At the r²SCAN level, Dy2Cr2C3 (C2/m, #12) shows an energy above the convex hull of 0.0 meV/atom, a D(EF) of 0.41 per eV per atom, a bare Sommerfeld coefficient of 6.72 mJ/(mol K²), a density ρ of 8.24 g/cm3 and a total magnetization excluding 4f moments of 0.00 μB per formula unit.
At the r²SCAN+rVV10 level, ordered Ba0.5Sr0.5Te (P4/mmm, #123) shows a vibrational entropy S_vib at T = 50 K of 18.6 J/(mol K), a vibrational entropy S_vib at T = 100 K of 44.6 J/(mol K), a vibrational entropy S_vib at T = 200 K of 76.6 J/(mol K), a vibrational entropy S_vib at T = 298 K of 96.0 J/(mol K), a vibrational entropy S_vib at T = 600 K of 130.6 J/(mol K) and a vibrational entropy S_vib at T = 1000 K of 156.0 J/(mol K).
At the r²SCAN level, V12Sn3Bi (Pmmm, #47) shows an energy above the convex hull of 55 meV/atom, a cohesive energy (E_coh) of 4.32 eV per atom, a D(EF) of 0.83 per eV per atom, a bare Sommerfeld coefficient of 31.2 mJ/(mol K²), a density ρ of 7.93 g/cm3 and a SOC-corrected formation energy of -0.055 eV per atom.
At the r²SCAN, harmonic, at constant volume level, GdNi4B (P6/mmm, #191) shows a constant-volume heat capacity at 298 K (r2SCAN, harmonic approximation) of 131.4 J/(mol K).
At the r²SCAN level, MgTiRh2 (Fm-3m, #225) shows an energy above the convex hull of 10 meV/atom, a cohesive energy (E_coh) of 5.15 eV per atom, a D(EF) of 0.14 per eV per atom, a bare Sommerfeld coefficient of 1.32 mJ/(mol K²) and a density ρ of 7.97 g/cm3.
According to PBEsol+DMFT, MgLa2CoC (P4/mmm, #123) has a Sommerfeld parameter γ of 9.615 mJ/(mol K²).
At the PBEsol+DMFT level, ZrTiP2O (C2/m) shows a Sommerfeld parameter γ of 2.710 mJ/(mol K²).
At the r²SCAN level, Y2Rh2Ga (Immm, #71) shows an energy above the convex hull of 0.0 meV/atom, a cohesive energy (E_coh) of 5.32 eV per atom, a D(EF) of 0.50 per eV per atom, a bare Sommerfeld coefficient of 5.85 mJ/(mol K²) and a density ρ of 7.55 g/cm3.